According to r2SCAN+rVV10 shifted to the HSE06 gap, Ca₂PbMgBr₈ [P2/m, monoclinic] has a refractive index at 589 nm in a direction 40° from the a axis of 1.94, a RI at 589 nm (40° from the c axis) of 1.97 and an index of refraction along b at a wavelength of 589 nm of 2.01.
According to r2SCAN meta-GGA, Pd5Zn2Sb [Fmm2] has a Vzz(Zn) of -2.50 ×10²¹ V/m², a ηQ(Zn) of 0.39, a Zn NQCC (absolute value) of 7.37 MHz, a highest NQR transition frequency for Zn of 2.15 MHz, a Vzz(Sb) of 1.02 ×10²¹ V/m² and a ηQ(Sb) of 0.91.
According to HSE06 hybrid DFT, Ag₃CuCl₄ [I-42m, tetragonal] (+2.4% biaxial strain in the (100) plane) has a mean atomic volume of 25.7 Å³/atom.
At the r2SCAN meta-GGA level, CaMg₂Ni₉ [R-3m, rhombohedral] shows a modulus of rigidity of 68.4 GPa, an elastic modulus of 176 GPa, a Poisson's ratio ν of 0.29, a crystallographic density Dx of 6.54 g/cm3, a bulk modulus B of 137 GPa and a universal elastic anisotropy (AU) of 0.19.
At the DFT (PBEsol) level, La₂AgGa₃ [P3m1, trigonal] shows a mean atomic volume of 23.0 Å³/atom.
At the r2SCAN meta-GGA level, La3Mg3Pd2Au [P-62m] shows a Fermi-level DOS including spin-orbit effects of 0.67 per eV per atom.
At the r2SCAN+U level, Sr₂MnNbO₆ [I4/m, tetragonal] shows a mean atoms-in-molecules (AIM) basin volume for Sr of 15.8 Å³, a mean atoms-in-molecules (AIM) basin volume for Mn of 7.7 Å³, a mean atoms-in-molecules (AIM) basin volume for Nb of 8.7 Å³ and a mean atoms-in-molecules (AIM) basin volume for O of 12.8 Å³.
According to r2SCAN+U, VOF [P2₁, monoclinic] has an effective electron mass at 17° to the a* axis of 4.1 m_0, a me*[010] of 4.6 m_0 and an electron effective mass in a direction tilted 17 degrees from the c axis of 7.7 m_0.
According to r2SCAN meta-GGA, Zn₃WO₆ [R-3, rhombohedral] has a mean atomic volume of 11.1 Å³/atom.
At the r2SCAN meta-GGA level, Ca₃PtAl₃Si₂ [P-62m, hexagonal] shows an average net Bader charge per Ca atom of 1.33 e, an average net Bader charge per Pt atom of -3.52 e, an average net Bader charge per Al atom of 1.29 e and an average net Bader charge per Si atom of -2.17 e.
According to r2SCAN with HSE06 band edges, V_Mg in ordered Mg₀.₅Cd₀.₂₅Zn₀.₂₅S [I-42m, tetragonal] has a ZPL position for electron capture by a center of charge -1 of 1.54 eV, a lattice reorganization energy λ (e⁻ capture, initial q = -1) of 0.61 eV, a mean phonon energy ħω for electron capture at q = -1 of 27 meV, a lower bound on the Huang–Rhys factor S for electron capture in charge state -1 of 22.8, a classical electron capture barrier for charge state -1 of 0.35 eV and an Eem (radiative e⁻ capture, initial charge -1) of 0.93 eV.
According to r2SCAN meta-GGA, CaZrO₃ [R3c, rhombohedral] has a strongest IR peak position of 326 cm-1, an intensity of the strongest infrared line of 1633 km/mol, a total infrared intensity of 6027 km/mol and a maximum polar LO phonon wavenumber of 724 cm-1.
According to PET-OMat-S (machine-learned potential), S_Br in LiBr [P4₂/mnm, tetragonal] (1 in 16) has a ΔE_sub of 2.62 eV.
According to r2SCAN meta-GGA, ScMgAu₆ [C2/m, monoclinic] has an average interband ε₂ between 800 and 2500 nm of 38.
At the r2SCAN meta-GGA level, CuScTeO₆ [P4₂nm, tetragonal] shows a Sc NQCC (absolute value) of 11.4 MHz, a highest NQR transition frequency for Sc of 2.37 MHz, a Vzz(Te) of -3.45 ×10²¹ V/m² and a ηQ(Te) of 0.50.
At the HSE06 + spin-orbit coupling level, holes in YB2C2 [P4/mbm] shows a Seebeck coefficient (1e+18 cm⁻³ doping, 600 K) of -9 μV K⁻¹, a Seebeck coefficient (1e+19 cm⁻³ doping, 600 K) of -9 μV K⁻¹, a Seebeck coefficient (1e+20 cm⁻³ doping, 600 K) of -9 μV K⁻¹ and a Seebeck coefficient (1e+21 cm⁻³ doping, 600 K) of -10 μV K⁻¹.